{"formula": "P63/mmc TlInS2(0001) on P63/mmc MoS2(0001)", "xc": "r2SCAN+rVV10", "work of separation (WoS) [J/m2]": 0.22, "shortest distance across the interface [Å]": 3.44, "interface dipole barrier [eV]": -0.23}
{"formula": "GeO2 (101) (P42/mnm) deposited on AlGaN2 (010) (Pmc21) [wurtzite (10-10)]", "xc": "r2SCAN+rVV10", "work of separation (WoS) [J/m2]": 0.867, "shortest distance across the interface [Å]": 1.97, "interface dipole barrier [eV]": 0.813}
{"formula": "CsN3 (110) (I4/mcm) deposited on SnO2 (101) (P42/mnm)", "xc": "r2SCAN+rVV10", "work of separation (WoS) [J/m2]": 0.250, "shortest distance across the interface [Å]": 3.06, "interface dipole barrier [eV]": -2.38}
{"formula": "BaCu2Se2 (100) (Pnma) deposited on KMgH3 (110) (Pm-3m)", "xc": "r2SCAN+rVV10", "work of separation (WoS) [J/m2]": 1.29, "shortest distance across the interface [Å]": 1.55, "interface dipole barrier [eV]": 2.10}
{"formula": "ZnO (11-20) (P63mc) deposited on AlInN2 (100) (Pmc21) [wurtzite (11-20)], fit 3", "xc": "r2SCAN+rVV10", "work of separation (WoS) [J/m2]": 3.60, "shortest distance across the interface [Å]": 1.85, "interface dipole barrier [eV]": -0.382}
{"formula": "HfGe2 (010) (Cmcm) deposited on Cu2ZnGeTe4 (001) (I-4)", "xc": "r2SCAN+rVV10", "remark": "this method failed a lab check: work of separation", "work of separation (WoS) [J/m2]": 1.76}
{"formula": "Fm-3m VN(100) on P4/mmm BaNb7O9(001)", "xc": "r2SCAN+rVV10", "work of separation (WoS) [J/m2]": 2.26, "shortest distance across the interface [Å]": 2.16, "work function difference (VN minus BaNb7O9) [eV]": 0.676}
{"formula": "ZnGa2O4 (100) (Fd-3m) deposited on Ga2O3 (100) (C2/m)", "xc": "r2SCAN+rVV10", "work of separation (WoS) [J/m2]": 1.14, "shortest distance across the interface [Å]": 1.87, "interface dipole barrier [eV]": -0.106}